{"formula": "NbMoS4", "sg": "Cmm2, no. 35", "xc": "r2SCAN+rVV10", "mean Bader basin volume (Nb) [Å³]": 12.1, "mean Bader basin volume (Mo) [Å³]": 13.0, "mean Bader basin volume (S) [Å³]": 22.2}
{"formula": "Pt5Cu3", "sg": "Cmmm, no. 65", "xc": "r2SCAN meta-GGA", "mean Bader basin volume (Pt) [Å³]": 16.3, "mean Bader basin volume (Cu) [Å³]": 10.1}
{"formula": "MnGaAlSe4", "sg": "I-4, no. 82", "xc": "r2SCAN+rVV10", "mean Bader basin volume (Mn) [Å³]": 15.2, "mean Bader basin volume (Ga) [Å³]": 14.4, "mean Bader basin volume (Al) [Å³]": 6.3, "mean Bader basin volume (Se) [Å³]": 34.1}
{"formula": "YbY2Se4", "sg": "Pnma", "xc": "r2SCAN+rVV10", "mean Bader basin volume (Yb) [Å³]": 16.9, "mean Bader basin volume (Y) [Å³]": 15.2, "mean Bader basin volume (Se) [Å³]": 33.8}
{"formula": "Ba2CrPaS6", "sg": "P2_1/c, no. 14", "xc": "r2SCAN meta-GGA", "mean Bader basin volume (Ba) [Å³]": 26.6, "mean Bader basin volume (Cr) [Å³]": 9.7, "mean Bader basin volume (Pa) [Å³]": 18.1, "mean Bader basin volume (S) [Å³]": 27.5}
{"formula": "CaMgAu2Al2", "sg": "P-3m1, no. 164", "xc": "r2SCAN meta-GGA", "mean Bader basin volume (Ca) [Å³]": 14.7, "mean Bader basin volume (Mg) [Å³]": 5.9, "mean Bader basin volume (Au) [Å³]": 37.9, "mean Bader basin volume (Al) [Å³]": 12.5}
{"formula": "La4FeAg", "sg": "C2/c, no. 15", "xc": "r2SCAN meta-GGA", "mean Bader basin volume (La) [Å³]": 30.3, "mean Bader basin volume (Fe) [Å³]": 23.9, "mean Bader basin volume (Ag) [Å³]": 36.2}
{"formula": "Ra2CeIrO6", "sg": "Fm-3m", "xc": "r2SCAN meta-GGA", "mean Bader basin volume (Ra) [Å³]": 25.1, "mean Bader basin volume (Ce) [Å³]": 15.1, "mean Bader basin volume (Ir) [Å³]": 12.0, "mean Bader basin volume (O) [Å³]": 12.8}
{"formula": "TaRh6Pt2", "sg": "C2/m", "xc": "r2SCAN meta-GGA", "mean Bader basin volume (Ta) [Å³]": 11.7, "mean Bader basin volume (Rh) [Å³]": 14.2, "mean Bader basin volume (Pt) [Å³]": 16.4}
{"formula": "In2ZrBr6", "sg": "P4/mnc", "xc": "r2SCAN+rVV10", "mean Bader basin volume (In) [Å³]": 30.8, "mean Bader basin volume (Zr) [Å³]": 12.5, "mean Bader basin volume (Br) [Å³]": 34.8}
{"formula": "ordered Rb0.5K0.5CdCl3", "sg": "Cmcm, no. 63", "xc": "r2SCAN+rVV10", "mean Bader basin volume (Rb) [Å³]": 25.9, "mean Bader basin volume (K) [Å³]": 22.0, "mean Bader basin volume (Cd) [Å³]": 18.6, "mean Bader basin volume (Cl) [Å³]": 33.5}
{"formula": "RaCl2·2H2O", "sg": "P21/c", "xc": "r2SCAN meta-GGA", "mean Bader basin volume (Ra) [Å³]": 29.2, "mean Bader basin volume (O) [Å³]": 17.6, "mean Bader basin volume (H) [Å³]": 2.1, "mean Bader basin volume (Cl) [Å³]": 32.7}
{"formula": "CaLaPd8B2", "sg": "P6/mmm, no. 191", "xc": "r2SCAN meta-GGA", "mean Bader basin volume (Ca) [Å³]": 12.8, "mean Bader basin volume (La) [Å³]": 22.0, "mean Bader basin volume (Pd) [Å³]": 18.1, "mean Bader basin volume (B) [Å³]": 7.2}
{"formula": "Pd5Bi", "sg": "Cmme, no. 67", "xc": "r2SCAN meta-GGA", "mean Bader basin volume (Pd) [Å³]": 16.0, "mean Bader basin volume (Bi) [Å³]": 18.3}
{"formula": "Sc5MoRu6", "sg": "Immm, no. 71", "xc": "r2SCAN meta-GGA", "mean Bader basin volume (Sc) [Å³]": 9.8, "mean Bader basin volume (Mo) [Å³]": 14.6, "mean Bader basin volume (Ru) [Å³]": 21.3}
{"formula": "Y2S3", "sg": "Pnma, no. 62", "xc": "r2SCAN meta-GGA", "mean Bader basin volume (Y) [Å³]": 14.3, "mean Bader basin volume (S) [Å³]": 26.5}